Simulation summary

DFT-HSE06 predicts that a random solid solution of (Ag₀.₂₅Cu₀.₇₅)₂ZnSiS₄ (Pc) has a gaps to the conduction edge at other points (near k = (0.42, 0.02, −0.44)) of 3.37 eV.